| Formula | Symmetry | Method | Heat of formation [eV atom⁻¹] |
|---|---|---|---|
| cubic Fe2MoAl | Fm-3m, cubic | r2SCAN meta-GGA | -0.11 |